DFT results

We ran LAK on CuAu-ordered Ga0.5Al0.5N in P-4m2 (+0.8% biaxial strain in the (001) plane) and found that its volume is 11.2 Å³/atom. We ran GGA-PBEsol on rhombohedral TlRbO2 in R-3m and found that its volume is 16.6 Å³/atom.